Computed values

[DFT (r2SCAN)] Y4SnAsS2 (Imma): first-neighbor distance r(Y–S) = 2.84 angstrom, first-neighbor distance r(Y–As) = 2.89 angstrom, first-neighbor distance r(Y–Sn) = 2.95 angstrom
[r2SCAN+rVV10] Cs2Pd2USe4 (C2/m): density of states at the Fermi level with spin-orbit coupling = 0.67 per eV per atom